Computed values

Na2MgB4 (R-3m) / DFT (r2SCAN) / total magnetic moment per atom 0.00 μ_B/atom
Al₇P₂As₃Sb₂ (R3m) / DFT-PBEsol / lowest zone-center optical phonon frequency (negative if imaginary) 34.97 cm⁻¹
AlIn₃P₃Sb (Pm), [100] axis strained uniaxially by -2.4% / DFT-PBEsol / lowest zone-center optical phonon frequency (negative if imaginary) 42.88 cm⁻¹
Ba3Pd4Ge4 (Immm) / DFT (r2SCAN) / formation energy -0.72 eV/atom